r2SCAN gives Pt5Si3Sr2 (space group Ibam, orthorhombic) an enthalpy of formation of -0.97 eV atom⁻¹.
r2SCAN predicts that L12 CuPd3 has a min. optical phonon freq. at Γ (imag. as negative) of 147.0 1/cm, an electron-phonon coupling constant λ of 0.301 and an electron mean free path at room temperature of 17.28 nm.